We ran r²SCAN with HSE06 band edges on antisite Zn on the Be sublattice (Zn_Be) in Zn4BeS5 (space group I-4m2, tetragonal) (in the growth limit that most favours this defect) (remark: Its formation energy is below zero at every Fermi level, so either the crystal takes up this defect in bulk, or a competing phase that would limit it isn't listed) and found that its E_f(q = 0, EF = E_VBM) is -0.23 eV.
When a S dopant on an O site (S_O) (site 4 of 8) in Mg3Cd2Zn3O8 (space group Cm, monoclinic) (1 of 16 replaced) is calculated with GW (G0W0 from r²SCAN), the computed widest DOS gap near the Fermi level EF is 2.009 eV and the computed energy gap between occupied and unoccupied states is 2.009 eV.